Calculated properties

Task: estimate the r2SCAN + SOC result for hole carriers in zinc-blende CdTe (remark: The undoped crystal's own electrons and holes change the coefficient by 10 μV/K or more up to 10¹⁸ per cm³ at 900 K, and the second set's often at heavier doping and lower temperature too. Those values hang on the gap, and on giving electrons and holes the same relaxation time. r2SCAN usually makes a gap too narrow. HSE06 gives these bands a gap of 1.28 eV).
Answer: peak τ-scaled power factor σS²/τ at 900 K under the constraint abs(S) ≥ 100 μV K⁻¹ 33 ×10¹⁰ W/(m K² s)

Task: estimate the r2SCAN+rVV10 result for recoil-free γ-ray resonance absorption by gadolinium-155 in GdHBrF (R-3m, no. 166).
Answer: Gd IS (vs. SmPd3 source) 0.61 mm/s, Gd quadrupole coupling constant 2.70 mm/s, EFG tensor eigenvalue Vzz for Gd 6.13 ×10²¹ V/m² and EFG asymmetry parameter η at the Gd site 0.00

Task: estimate the r²SCAN result for Zr3Ni4 (R-3).
Answer: nearest-neighbour bond length d(Zr–Ni) 2.52 Å and shortest Ni–Ni bond length 2.61 Å

Q: What does r²SCAN give for NdMgNi4H4 (Pmn21)?
A: The mean Bader charge on neodymium atoms is 1.57 e, the mean Bader charge on magnesium atoms is 1.58 e, the mean Bader charge on nickel atoms is -0.32 e and the mean Bader charge on hydrogen atoms is -0.47 e.

Q: What does r2SCAN with HSE06 band edges give for H(i) in InAl3P4 (P-43m, no. 215) (in the growth environment that most promotes this defect)?
A: The energy of formation for net charge +1 with the electron chemical potential at the VBM is 0.77 eV, the energy of formation for net charge 0 with the electron chemical potential at the VBM is 2.70 eV and the energy of formation for net charge -1 with the electron chemical potential at the VBM is 3.54 eV.

Q: What does r²SCAN give for BiNb3O9(10-2) (P21/m, no. 11)?
A: The surface energy per unit area is 0.72 J/m2.

Q: What does r²SCAN give for NiCrTe3 (R-3, no. 148)?
A: The EFG tensor eigenvalue Vzz for Ni is -0.07 ×10²¹ V/m², the EFG asymmetry parameter η at the Ni site is 0.00, the unsigned quadrupole coupling constant (QCC) of Ni is 0.277 MHz, the highest NQR transition frequency for Ni is 0.138 MHz, the EFG tensor eigenvalue Vzz for Cr is 0.68 ×10²¹ V/m² and the EFG asymmetry parameter η at the Cr site is 0.00.

Q: What does r2SCAN+U give for NaMnCm3Ti3O12 (P1, no. 1)?
A: The theoretical density is 8.08 g/cm^3, the net magnetisation is 0.00 μB per formula unit and the formation energy E_f calculated with spin–orbit coupling (SOC) is -3.239 eV per atom.